## Pt7Ge(111) (space group Fm-3m)
the study of adsorption in BEEF-vdW (on RPBE's structures) results
Bayesian error estimate for the CO adsorption energy (BEEF-vdW): 0.22 eV